Ga2Ni2O5 in #5 by r²SCAN+U => volume of the conventional unit cell 1424 Å³, number of formula units Z 16
ordered Ga0.5Al0.5P0.25Sb0.5As0.25 in #25 by HSE06 => unit cell volume 201.4 Å³, number of atoms in the cell 8
L10 FeNi by EAM (force field) => unit-cell volume (Z = 1) 22.67 Å³
Zn3CdS4 in P63mc by PBEsol => unit cell volume 327.8 Å³, number of formula units Z 2, volume per atom 20.49 Å³
PbRh3Ba2 in #194 by r2SCAN => unit cell volume 272.3 Å³, number of atoms in the cell 12
RuRhBiO6 in #149 by r2SCAN => unit-cell volume (9 atoms) 112.5 Å³
GeC in R-3m by GFN1-xTB (tight binding) => unit cell volume (hexagonal axes) 155.1 Å³, number of atoms in the cell 12
V2Ta2SrO11 in #8 by PBEsol => unit cell volume (Z = 2) 474.1 Å³
Fe2Co7 in P-31m by MACE-MPA-0 (machine-learned potential) => unit cell volume 100.7 Å³, number of formula units Z 1
ZrSc2Se3 in #164 by r²SCAN+rVV10 => unit cell volume 121.3 Å³, number of formula units Z 1, volume per atom 20.21 Å³
AuPtW in #129 by MACE-MPA-0 (machine-learned potential) => unit-cell volume (Z = 2) 99.17 Å³, volume per atom 16.53 Å³
AuCuBaF6 in #5 by HSE06 => volume of the unit cell (Z = 2) 306.1 Å³
tungsten(III) chloride (WCl3) in #167 by HSE06 (remark: doubtful: a missing or small moment may come from starting with too little spin, or none) => volume of the conventional unit cell (hexagonal axes) 507.6 Å³, number of formula units Z 6
scandium tungstate (Sc2W3O12) in #60 by r2SCAN => unit-cell volume (Z = 4) 1250 Å³
zinc-blende BP in F-43m by r2SCAN => volume of the unit cell 93.36 Å³, number of atoms in the cell 8
AgAuZrHf in #99 by PET-MAD-S 1.6 (machine-learned potential) => unit cell volume 78.54 Å³, number of formula units Z 1